We ran DFT (r2SCAN) on a neutral native Te interstitial in Hg4CdMg2Te7 in Cm, No. 8 (42-atom cell, chemical potentials of the pure elements) and found that its formation energy E_f is 1.34 eV.
We ran MACE-MPA-0 (machine-learned potential) on a neutral Pd vacancy in PdPt9Mn2 in P4/mmm, No. 123 (48-atom cell, chemical potentials of the pure elements) and found that its formation energy E_f is 0.94 eV.
When neutral antisite Al on the Ti sublattice in Al7Ti in Fm-3m, No. 225 (supercell of 32 atoms, under aluminum-rich conditions) is calculated with DFT (PBEsol), the formation energy E_f is 0.12 eV.
We ran TM on a neutral S vacancy (site 6 of 6) in ordered Cd0.875Hg0.125S0.75Te0.25 in P3m1, No. 156 (48-atom cell, chemical potentials of the pure elements) (remark: doubtful: it includes the strain energy of another functional's geometry) and found that its formation energy E_f is 2.15 eV.
When a neutral Sb vacancy in Ti2Sr2Sb2OF2 in I4/mmm, No. 139 (Sb-rich) is calculated with DFT (r2SCAN), the formation energy E_f is 2.64 eV.
When neutral antisite In on the Ti sublattice in InRhRuTi in F-43m, No. 216 (32-atom cell, chemical potentials of the pure elements) is calculated with DFT (PBEsol), the formation energy E_f is 1.63 eV.
When a neutral Al vacancy (site 3 of 4) in Sc3InAl4N8 in Pm (48-atom cell, from the pure elements) is calculated with DFT (PBEsol), the formation energy E_f is 9.05 eV.
When a neutral Al vacancy (next to 6 Al, 4 Ni and 4 Pt) in Al4Ni2PtRu in P4mm, No. 99 (32-atom cell, chemical potentials of the pure elements) is calculated with optB88-vdW (remark: doubtful: it includes the strain energy of another functional's geometry), the formation energy E_f is 1.45 eV.